DFT results

With r2SCAN, we obtain for the (221) face of VWTc<sub>2</sub> (Fm-3m) a work function of 4.3 eV.
Calculations on the (100) surface of ScWC (F-43m) with r2SCAN yield a work function of 3.4 eV.